With DFT (r2SCAN), we obtain for KC2N3 (P21/c) a total magnetic moment per formula unit of 0.00 μB.
With vdW-DF3-opt2, we obtain for Co3V (P6_3/mmc, #194) a net magnetic moment of 0.00 μB/formula unit.
Calculations on Nb3Ca2Ba5O15 (I4/m, #87) with DFT (r2SCAN) yield a magnetic moment of 1.0 μB per formula unit.
With DFT (r2SCAN), we obtain for Cs2LiGaF6 (Fm-3m) a magnetic moment per formula unit of 0.00 μB.
Calculations on NiFeSe (P-3m1, #164) with HSE06+D3(BJ) (remark: another spin order may be lower) yield a total magnetic moment of 4.00 μB/formula unit.
Calculations on Co3V2 (I4/mmm, #139) with DFT (PBEsol) (remark: another spin order may be lower) yield a magnetic moment of 1.82 μB per formula unit.
With PBE+U, we obtain for CoCr2TlO6 (C2/m, #12) a total magnetic moment per formula unit of 0.00 μB.
With HISS, we obtain for MnNbTa (Imma, #74) (remark: doubtful: the cell isn't fully relaxed; another spin order may be lower) a net moment of 2.33 μB/formula unit.
Calculations on BiSn2Cd2P3 (C2, #5) with r2SCAN+rVV10 yield a magnetic moment per formula unit of 0.00 μB.
With DFT (r2SCAN), we obtain for MnZrGe (Pnma, #62) a net magnetic moment of 0.00 μB per formula unit.
Calculations on NaLiBe2N2 (I4/mcm) with r2SCAN+rVV10 yield a net moment per formula unit of 0.00 μB.
With DFT (r2SCAN), we obtain for NpBaCsO4 (I4mm, #107) a total magnetic moment of 2.00 μB per formula unit.
With DFT (r2SCAN), we obtain for Nb7BaO9 (P4/mmm, #123) a magnetic moment per formula unit of 0.00 μB.
Calculations on PdNiRb2F6 (P4/mmm, #123) with hybrid DFT (HSE06) yield a net moment per formula unit of 0.00 μB.
With DFT (PBEsol), we obtain for Cu2FeGeS4 (I-42m) (remark: other calculations of this phase find no net moment) a net moment per formula unit of 3.87 μB.
With DFT (r2SCAN), we obtain for Ta2HfC3 (P-3m1, #164) a total spin moment of 0.00 μB per formula unit.